Simulation summary

- InAlNbSe5 (P1, triclinic): r2SCAN+rVV10 conventional cell volume (24 atoms) 597.6 Å³, volume per atom 24.90 Å³
- In8Se5S3 (P3m1, trigonal): r2SCAN+D3(BJ) conventional cell volume 455.0 Å³, number of formula units Z 1
- BaPdPtGa2 (P4/nmm, tetragonal): r2SCAN meta-GGA conventional cell volume (10 atoms) 210.7 Å³
- Cs3Eu(AsO4)2 (P2_1/m, monoclinic): r2SCAN meta-GGA conventional cell volume (28 atoms) 544.9 Å³
- Sr4Sn3Si (Pmm2, orthorhombic): GGA-PBEsol conventional cell volume 255.9 Å³, number of formula units Z 1
- MgCdSi2As4 (I-4, tetragonal): r2SCAN meta-GGA conventional cell volume 378.4 Å³, number of formula units Z 2
- MnFePd6 (P4/mmm): MACE-MPA-0 (machine-learned potential) conventional cell volume (Z = 1) 120.9 Å³, volume per atom 15.11 Å³
- ordered Sc0.25Ga0.25Al0.5N (Pm, monoclinic): mBEEF conventional cell volume 92.31 Å³, number of atoms in the cell 8, volume per atom 11.54 Å³